DFT results

Q: What does r2SCAN+rVV10 give for rhombohedral ScLa$_{3}$Sr$_{3}$Te$_{8}$ (space group R-3m)?
A: The imaginary part of the dielectric constant due to interband transitions at 0.5 eV is 4.4, the imaginary part of the dielectric constant due to interband transitions at 0.75 eV is 1.5, the imaginary part of the dielectric constant due to interband transitions at 1 eV is 0.74, the imaginary part of the dielectric constant due to interband transitions at 1.25 eV is 0.61, the imaginary part of the dielectric constant due to interband transitions at 1.5 eV is 1.5 and the imaginary part of the dielectric constant due to interband transitions at 2 eV is 0.54.

Q: What does r²SCAN give for monoclinic Au$_{6}$Mg$_{5}$Y (space group P2/m)?
A: The imaginary part of the dielectric constant due to interband transitions at 3 eV is 4.3 and the imaginary part of the dielectric constant due to interband transitions at 5 eV is 3.8.